First-principles data

crystal; symmetry; method; spacing between the uppermost valence band and the next one of like spin [eV]; energy distance to the opposite-spin VBM [eV]
RbKCuF6; P312, No. 149; r2SCAN meta-GGA; 0.69; 0.61